{"formula": "Li2PbMoCl8", "sg": "P-1", "xc": "r2SCAN+U+rVV10", "absolute value of the spin moment μS at the Mo site (SOC included) [Bohr magnetons]": 1.44}